Simulation summary

* ordered Sc0.5In0.5N (P-4m2, #115): GW (G0W0 from PBEsol) computed band gap 2.1 eV
* ordered Mg0.5Zn0.5Au (Fm-3m, #225): PBE formation energy -0.4 eV per atom
* crystal of CuScO2 grown at anion share 0, copper share 0 and a temperature of 835 °C, with magnesium doping of 10^19.85 per cm³: VASP (PBEsol with hybrid band edges) (remark: in holes, at the solubility limit) log10 of the doping limit per cm³ 18.54
* ZrMoN2 (P-6m2, #187): PET-MAD-S 1.6 (machine-learned potential) elastic constant C44 142.8 GPa
* CrCl2 (P21/c, #14): r2SCAN+rVV10 computed least direct gap 1.31 eV
* CsMn2F6 (Imma, #74): r2SCAN+U computed least direct gap 0.25 eV
* GaP: r2SCAN magnetic moment 0.0 μB per atom
* ordered AlP0.25As0.75 (P-43m, #215): optB88-vdW hole mass (harmonic mean over directions) 0.264 m_e, shear modulus (Hill average) 43.89 GPa, Young's modulus (Hill average) 109.1 GPa, elastic constant C11 111.3 GPa, elastic constant C12 50.66 GPa
* 4H-ZnS (P63mc, #186), Al incorporated on the Zn sublattice (site 2 of 2), x_Al = 25%: PBE computed widest gap near the Fermi level 1.766 eV, computed gap between filled and empty levels 0.000 eV; vs lab value: undoped ZnS (4H, P63mc): band gap 3.85 eV
* B2 RhAl, under an applied pressure of 4.5 GPa: AM05 density of states within about 0.2 eV of the Fermi level 0.250 states/eV per atom, mean Fermi velocity 5.918 10⁵ m/s, Drude plasma energy (mean over directions) 4.964 eV, resistivity times mean free path, ρλ (mean over directions) 16.95 10⁻¹⁶ Ω m²
* AlAs: GW (G0W0 from PBE) computed band gap 2.0 eV; vs lab value: band gap 2.16 eV (approximate)
* CsTiF5 (P4/m, #83): r2SCAN volume 19 Å³ per atom